First-principles data

[PBEsol] TaMnNiRh [#119], uniaxial strain ∥ [001]: +1.5%: magnetic moment = 0.0 μB per atom
[r2SCAN+rVV10] RbCu2(CN)3·H2O [#14]: mean Bader charge (Rb) = 0.89 e, mean Bader charge (Cu) = 0.74 e, mean Bader charge (C) = 0.73 e, mean Bader charge (O) = -1.22 e, mean Bader charge (N) = -1.51 e, mean Bader charge (H) = 0.60 e
[r2SCAN+rVV10 with HSE06 band edges] BaSr2As2 [#164], As-site Se, in the growth limit that most favours this defect: formation energy with Fermi level at valence band top (charge +1) = -0.80 eV, formation energy with Fermi level at valence band top (charge 0) = 1.18 eV
[r2SCAN+rVV10] La4Y3MgTe8 [#166]: field gradient Vzz (Y) = -0.61 ×10²¹ V/m², field gradient's asymmetry (Y) = 0.75, field gradient Vzz (Mg) = 0.03 ×10²¹ V/m²
[r2SCAN] Co3Si [#63]: elastic constant (C44) = 118 GPa, elastic constant (C55) = 160 GPa, elastic constant (C66) = 149 GPa
[r2SCAN] magnesite (MgCO3) [R-3c], at 600 K: frequency below which heat is carried (50%) = 156 cm-1, frequency below which heat is carried (90%) = 284 cm-1
[AM05] antifluorite Be2B: isotropic shear modulus = 113 GPa, isotropic Young's modulus = 271 GPa, isotropic Poisson's ratio = 0.198, elastic constant C11 = 266 GPa, elastic constant C12 = 91.4 GPa, elastic constant C13 = 91.4 GPa; vs experiment: shear modulus = 123 GPa (ceramic, ultrasonic velocity)
[r2SCAN] La3PtGa3 [#12]: states at the Fermi level per eV per atom of its element (La 5d) = 0.74, states at the Fermi level per eV per atom of its element (La 4f) = 0.086, states at the Fermi level per eV per atom of its element (Pt 5d) = 0.22, states at the Fermi level per eV per atom of its element (Ga 4s) = 0.030, states at the Fermi level per eV per atom of its element (Ga 4p) = 0.61
[r2SCAN+rVV10] Ag2ZnSb [#139]: formation energy = 0.1 eV per atom
[r2SCAN] olivine-type NaLuSiO4, 600 K: cubic forces at classical thermal displacements percent of harmonic = 20, four phonon percent of heat carrying phonons scattering = 9, tunnelling percent of conductivity = 13
[r2SCAN+rVV10] LaY4Te5 [#71]: elastic constant (C44) = 9.4 GPa, elastic constant (C55) = 76.2 GPa, elastic constant (C66) = 10.7 GPa
[PBEsol on HSE06 bands + spin-orbit coupling] chalcopyrite AgAlTe2, valence-band holes: drift mobility at 300 K = 240 cm²/(V s), weighted mobility at 300 K = 87 cm²/(V s), diffusion coefficient at 300 K = 6.2 cm²/s, momentum relaxation time at 300 K = 69 fs, acoustic branches share of resistance to nearest 5 percent = 5, conductivity mass at 300 K = 0.52 m_e
[r2SCAN] CaSc2S4 [#62]: elastic constant (C44) = 49.7 GPa, elastic constant (C55) = 33.0 GPa, elastic constant (C66) = 34.3 GPa
[HSEsol] MgCd2O3 [#36]: calculated band gap = 2.2 eV
[PBEsol+DMFT] (100)-oriented Ta5Co surface [#12], 9.6 Å thin film: calculated band gap = 0.0 eV
[r2SCAN+rVV10] AuTe2Se [#12]: unscreened plasma energy of free electrons = 7.15 eV, least unscreened plasma energy over polarisations = 5.51 eV, lowest plasmon = 17.29 eV, plasmonic quality −ε1/ε2 at 633 nm = 1.4, sunlight absorbed by an opaque piece = 19 %, daylight through a 10 nm film = 20 %
[r2SCAN+rVV10] MgBeSi2P4 [#82]: lattice thermal conductivity in its best direction at 300 K by the Boltzmann equation in r2SCAN = 36.78 W/(m K)
[r2SCAN] Ru2PtGa4 [#139]: electrons per atom (filled shells, Ru 4d) = 7.6, band centre from the Fermi level (filled shells, Ru 4d) = -2.63 eV, electrons per atom (filled shells, Pt 5d) = 8.9, band centre from the Fermi level (filled shells, Pt 5d) = -4.64 eV, electrons per atom (filled shells, Ga 4s) = 1.0, band centre from the Fermi level (filled shells, Ga 4s) = -7.85 eV
[r2SCAN + spin-orbit coupling] Ru2FeSi [#123]: orbital moments (spins along c, Fe) = 0.051 μB
[G0W0 from r2SCAN] LiSrIn4 [#71]: lifetime of electrons at 2 eV by G0W0 = 10.84 fs, inelastic mean free path of electrons at 2 eV by G0W0 = 6.3 nm, inelastic mean free path of electrons at 5 eV by G0W0 = 1.4 nm, lifetime of holes at 2 eV by G0W0 = 4.4 fs, inelastic mean free path of holes at 2 eV by G0W0 = 3.2 nm
[HSE06] CdAlSbTe [R3m], temperature: 300: lattice thermal conductivity in its best direction at 300 K by the Boltzmann equation in HSE06 = 10.55 W/(m K), mean lattice thermal conductivity with one isotope of each element at 300 K by the Boltzmann equation in HSE06 = 9.82 W/(m K), share of the heat-carrying phonons' scattering that is by four-phonon collisions at 300 K by the Boltzmann equation in HSE06 = 18.5 %, free path beyond which half of the heat is carried at 300 K by the Boltzmann equation in HSE06 = 68.6 nm, lattice thermal conductivity along a at 300 K by the Boltzmann equation in HSE06 = 10.55 W/(m K), lattice thermal conductivity along b at 300 K by the Boltzmann equation in HSE06 = 10.55 W/(m K)
[HSE06] ZrNi4Cu [#216], Ni-site Pt, on 1 of 16 sublattice sites: density of states within about 0.4 eV of the Fermi level = 0.397 states/eV per atom
[TASK] CoAlO3 [#161]: calculated excess of the least direct gap over the band gap in TASK = 0.01 eV
[HISS] Y6WO12 [#148]: highest zone-centre vibration of the computed cell = 847.0 cm⁻¹